DFT results

rhombohedral PuHICl [R3m, rhombohedral] / r2SCAN+rVV10 / electron effective mass in the ab plane 38 mₑ
monoclinic CuCo$_{11}$O$_{16}$ [P2/m, monoclinic] / r2SCAN+U shifted to the HSE06 gap / static refractive index n(0) 2.48 / electronic contribution to the dielectric constant 6.17 / n at 589 nm 2.83 / optical anisotropy Δn in the long-wavelength limit 0.025 / birefringence at 589 nm 0.167 / direct absorption edge (α = 1 μm⁻¹) 2.24 eV
Ti4MnN2 [Cmcm] / r²SCAN / logarithmic volume derivative of the magnetic moment 4.44 / bulk modulus B 177 GPa
monoclinic Nb$_{3}$SbTe$_{3}$ [P2$_{1}$/m, monoclinic] / r2SCAN+rVV10 / modulus of elasticity in shear 38 GPa / Young modulus 96 GPa
monoclinic Ga$_{2}$O$_{3}$ [C2/m, monoclinic] / r²SCAN / V/N 13.0 A^3/atom
tetragonal Th$_{2}$Ga [I4/mcm, tetragonal] / r²SCAN / imaginary part of the interband dielectric function at 0.5 eV 128 / imaginary part of the interband dielectric function at 0.75 eV 95 / imaginary part of the interband dielectric function at 1 eV 73 / imaginary part of the interband dielectric function at 1.25 eV 53 / imaginary part of the interband dielectric function at 1.5 eV 37 / imaginary part of the interband dielectric function at 2 eV 27
trigonal Cs$_{2}$YLuS$_{4}$ [P$\bar{3}$m1, trigonal] / TM / conduction-band effective mass 0.48 mₑ
tetragonal Be$_{12}$W [I4/mmm, tetragonal], $\mathrm{V_{W}}^{0}$ center, 52-atom cell / OFR2 / electronic DOS in a window of about ±0.4 eV centered on the Fermi energy 0.166 states/eV per atom
Mg2Ag4Zn3 [C2/m] / r²SCAN / D(E$_{F}$) 0.24 per eV per atom
tetragonal Ti$_{5}$Mn$_{4}$Co [P4/mmm, tetragonal] / r²SCAN / logarithmic volume derivative of the magnetic moment 4.71 / bulk modulus B 119 GPa
rhombohedral Mg$_{2}$ScSbO$_{6}$ [R3, rhombohedral], $\mathrm{V_{O}}^{0}$ center (site 2 of 2), 40-atom cell, from the pure elements / HSE06 (remark: doubtful: it includes the strain energy of another functional's geometry) / energy of formation 4.97 eV
NiI3 [C2/m] / r2SCAN+U+rVV10 / shortest Ni–I bond length 2.67 angstrom
TiMn6Ge6 [P6/mmm] / r²SCAN / V/N 13.9 A^3/atom
orthorhombic Y$_{3}$RhIr$_{2}$InSn$_{2}$ [Amm2, orthorhombic] / r²SCAN (remark: metallic, and in good metals electrons carry most of the heat) / ratio of bulk to shear moduli (K/G) 3.06 / speed of longitudinal sound waves 4.22 km s⁻¹ / transverse elastic wave velocity v$_{t}$ 2.02 km s⁻¹ / average elastic wave velocity v$_{m}$ 2.27 km s⁻¹ / T$_{D}$ 245 K / κ$_{ph}$,min 0.60 W m⁻¹ K⁻¹
orthorhombic KSr$_{2}$NpO$_{5}$ [Immm, orthorhombic] / r2SCAN+U / abs(C$_{Q}$) for Sr 48.1 MHz / highest zero-field quadrupole resonance frequency of the Sr nuclei 7.72 MHz
scacchite (MnCl$_{2}$) / r2SCAN+U+rVV10 (remark: without LO-TO splitting) / top zone-centre optical mode 256 1/cm [lab value: highest zone-centre phonon 234.5 cm⁻¹ (298 K, A1g mode, Raman)]